Compound  Space group  System  Functional  Remark  E_bind (single Na interstitial) [eV]  Intercalation voltage for one added Na atom [V]
orthorhombic MgSiN2  Pna21  interstitial sodium atom (Na_i)  r2SCAN  may include the filling of a band  -6.49  -6.49